According to r2SCAN meta-GGA, triclinic K2Np3O8(SeO3)2 (space group P-1, triclinic) has a unit-cell volume (Z = 1) of 357.2 Å³.
At the r2SCAN meta-GGA level, tetragonal MnO (space group P4_2/mnm, tetragonal) shows a unit-cell volume of 108.4 Å³ and a number of formula units Z of 4.
At the r2SCAN+SOC level, orthorhombic Hf2Mo2CN2 (space group Imm2, orthorhombic) shows a unit-cell volume (14 atoms) of 171.3 Å³.
According to r2SCAN+U, NdCrO3 (space group Pnma) has a unit-cell volume of 231.0 Å³ and a number of atoms in the cell of 20.
At the r2SCAN+U level, Rb3PuO4(OH)2·3H2O (space group C2/c) shows a unit-cell volume of 1039 Å³, a number of formula units Z of 4 and a volume per atom of 12.37 Å³.
At the SCAN level, cubic antiperovskite Mg3NSb shows a unit-cell volume of 81.28 Å³ and a number of atoms in the cell of 5.
At the GGA-PBE level, monoclinic MgGeO3 (space group Cm, monoclinic) shows a unit-cell volume (20 atoms) of 224.7 Å³.
At the DFT-LDA level, rhombohedral Ga7N6As (space group R3m, rhombohedral) shows a unit-cell volume (hexagonal axes) of 522.2 Å³ and a number of atoms in the cell of 42.
At the GGA-PBEsol level, hexagonal Ti2Pb (space group P6_3/mmc, hexagonal) shows a unit-cell volume of 111.0 Å³, a number of atoms in the cell of 6 and a volume per atom of 18.51 Å³.
According to r2SCAN meta-GGA, K2NaIrH6 (space group Fm-3m) has a unit-cell volume of 515.9 Å³, a number of atoms in the cell of 40 and a volume per atom of 12.90 Å³.
At the GGA-PBEsol level, CoCu7Pd (space group Imm2) shows a unit-cell volume (18 atoms) of 209.8 Å³ and a volume per atom of 11.66 Å³.
At the GGA-PBEsol level, cubic CrF3 (space group Pm-3m, cubic) shows a unit-cell volume of 34.95 Å³ and a number of formula units Z of 1.
According to MACE-MPA-0 (machine-learned potential), monoclinic In2GaAl2P5 (space group Cm, monoclinic) has a unit-cell volume of 459.8 Å³, a number of formula units Z of 2 and a volume per atom of 22.99 Å³.
At the PET-OMAD-S (machine-learned potential) level, SiGeC4As8 (space group P-43m) shows a unit-cell volume of 979.2 Å³, a number of atoms in the cell of 14 and a volume per atom of 69.95 Å³.
At the r2SCAN+rVV10 level, rhombohedral Mg7TeBr12 (space group R-3, rhombohedral) shows a unit-cell volume (hexagonal axes, Z = 3) of 1611 Å³.
According to MACE-MPA-0 (machine-learned potential), tetragonal LiAlO2 (space group P4_12_12, tetragonal) has a unit-cell volume (Z = 4) of 174.9 Å³.
At the r2SCAN+D4 level, triclinic Hg3AlCl4 (space group P-1, triclinic) shows a unit-cell volume of 439.2 Å³ and a number of atoms in the cell of 16.
According to GGA-PBEsol, monoclinic Au3Pd3Sn2 (space group Pm, monoclinic) has a unit-cell volume (8 atoms) of 137.9 Å³.
According to HSE06 hybrid DFT, cubic LuB6 (space group Pm-3m, cubic) has a unit-cell volume of 67.20 Å³, a number of formula units Z of 1 and a volume per atom of 9.601 Å³.
According to r2SCAN+U, MgMnInO4 (space group P4122) has a unit-cell volume (28 atoms) of 331.5 Å³.
According to GGA-PBEsol, orthorhombic Pb8Se5STe2 (space group F222, orthorhombic) has a unit-cell volume of 1868 Å³ and a number of formula units Z of 4.
At the r2SCAN+U level, rhombohedral Na3Os3Mo5O24 (space group R3, rhombohedral) shows a unit-cell volume (hexagonal axes, 105 atoms) of 1294 Å³.
According to rev-vdW-DF2, trigonal Ga3AlSe2S2 (space group P3m1, trigonal) has a unit-cell volume (8 atoms) of 186.6 Å³.
According to r2SCAN meta-GGA, tetragonal Mg4Sc6HfZr (space group I4/mmm, tetragonal) has a unit-cell volume of 565.1 Å³, a number of atoms in the cell of 24 and a volume per atom of 23.55 Å³.
At the r2SCAN meta-GGA level, triclinic Cs4K3RbCd8Sb4As4 (space group P1, triclinic) shows a unit-cell volume of 795.5 Å³ and a number of atoms in the cell of 24.
According to r2SCAN meta-GGA, AgTaO3 (space group Pm-3m) has a unit-cell volume (5 atoms) of 62.00 Å³.
At the r2SCAN meta-GGA level, Cu3AlTe4 (space group I-42m) shows a unit-cell volume (16 atoms) of 418.5 Å³.
At the GGA-PBEsol level, Al2InGa5As7Sb (space group Pm) shows a unit-cell volume of 389.3 Å³ and a number of atoms in the cell of 16.
At the PET-OMat-S (machine-learned potential) level, orthorhombic BaS2 (space group Cmcm, orthorhombic) shows a unit-cell volume of 403.9 Å³ and a number of atoms in the cell of 12.
According to r2SCAN+rVV10, ZnTeSeO5 (space group Cc) has a unit-cell volume (Z = 4) of 433.0 Å³ and a volume per atom of 13.53 Å³.
According to PET-OMat-S (machine-learned potential), CrB-type MoB has a unit-cell volume (Z = 4) of 83.06 Å³.
According to r2SCAN+rVV10, monoclinic BaYNiTe3 (space group C2/m, monoclinic) has a unit-cell volume of 731.3 Å³ and a number of atoms in the cell of 24.